Calculated properties

We ran r²SCAN on Cu2MnCr3Se8 [R-3m] and found that its magnetic moment is 11.24 μB per formula unit. We ran r²SCAN on tetragonal BeRbSb [I4/mmm] and found that its magnetic moment is 0.00 μB per formula unit. When hexagonal Co5Y [P6/mmm] is calculated with r²SCAN, the magnetic moment is 7.87 μB per formula unit. When monoclinic ZrPdCl6 [C2/m] is calculated with r2SCAN+rVV10, the magnetic moment is 0.00 μB per formula unit. When VLiSi2O6 clinopyroxene [C2/c] is calculated with r2SCANh, the magnetic moment is 0.00 μB per formula unit. We ran r2SCAN+U on tetragonal MoLa2O5 [I4/m] and found that its magnetic moment is 0.00 μB per formula unit. When orthorhombic Ni2Y3Ge3 [Cmcm] is calculated with r²SCAN, the magnetic moment is 0.00 μB per formula unit. When monoclinic NpK2SbSe4 [P2/m] is calculated with r2SCAN+rVV10, the magnetic moment is 4.0 μB per formula unit. We ran BLYP on hexagonal TaPbSe2 [P-6m2] and found that its magnetic moment is 0.00 μB per formula unit. When cubic SnV4Te8 [F-43m] is calculated with optPBE-vdW, the magnetic moment is 4.38 μB per formula unit. We ran r2SCAN+U on orthorhombic cobalt(III) phosphate (CoPO4) [Cmcm] and found that its magnetic moment is 0.00 μB per formula unit. When orthorhombic MnMg14LiO16 [Pmmm] is calculated with r2SCAN+U, the magnetic moment is 4.00 μB per formula unit. We ran r²SCAN on K3Mo4O12 [Im-3m] and found that its magnetic moment is 0.00 μB per formula unit. We ran DFT-LDA on monoclinic Bi4CrMo [C2] (remark: doubtful: the run may have ended in a false, metastable or unconverged electronic or spin state) and found that its magnetic moment is 0.00 μB per formula unit. When cubic BiLa3 [Pm-3m] is calculated with GGA-PBE, the magnetic moment is 0.00 μB per formula unit. When rhombohedral V7Ta6 [R-3m] is calculated with BEEF-vdW, the magnetic moment is 0.00 μB per formula unit. When orthopyroxene-type manganese metagermanate is calculated with vdW-DF-cx (remark: in its own antiferromagnetic order), the magnetic moment is 0.00 μB per formula unit. When cubic PbPtTh [F-43m] is calculated with r²SCAN, the magnetic moment is 0.00 μB per formula unit. When tetragonal FeRuBa2O6 [I4/mmm] is calculated with GGA-PBEsol (remark: other calculations of this phase find no net moment), the magnetic moment is 4.82 μB per formula unit. When monoclinic V2GaO4F [C2/m] is calculated with r2SCAN+U, the magnetic moment is 0.00 μB per formula unit. We ran r²SCAN on tetragonal ZnFe2RuC [P4/mmm] (remark: other calculations of this phase find no net moment) and found that its magnetic moment is 4.68 μB per formula unit. We ran LDA+U on rhombohedral AlVSc2O6 [R3] (remark: other calculations of this phase find no net moment) and found that its magnetic moment is 2.0 μB per formula unit. We ran r²SCAN on CuCd2InS4 [I-42m] and found that its magnetic moment is 0.00 μB per formula unit. We ran r2SCAN+SOC on cubic MnZrSr2O6 [Fm-3m] (remark: not the ground state) and found that its magnetic moment is 3.0 μB per formula unit. When tetragonal CuNi5 [P4/mmm] is calculated with r²SCAN, the magnetic moment is 3.44 μB per formula unit. When monoclinic NbHgSe3 [P2_1] is calculated with r2SCAN+rVV10, the magnetic moment is 0.00 μB per formula unit. When C15 Co2Ti [Fd-3m] is calculated with r²SCAN, the magnetic moment is 2.06 μB per formula unit. We ran r2SCANh on triclinic InCd7P16 [P1] and found that its magnetic moment is 0.00 μB per formula unit. When cubic VScF6 [Fm-3m] is calculated with OFR2 (remark: other calculations of this phase find no net moment), the magnetic moment is 2.0 μB per formula unit. We ran r2SCAN+rVV10 on BaMgZnCl6 [Pc] and found that its magnetic moment is 0.00 μB per formula unit. When Cd2ZnBeTe4 [I-42m] is calculated with r²SCAN, the magnetic moment is 0.00 μB per formula unit. When orthorhombic Ti3B4 [Immm] is calculated with GGA-PBE, the magnetic moment is 0.00 μB per formula unit.